Cr2Mo4O9 [P-3c1] was studied in r2SCAN+U, where its mass density equals 6.24 g/cm3 and its formation energy ΔEcp relative to the most competing phases equals 6 meV atom⁻¹.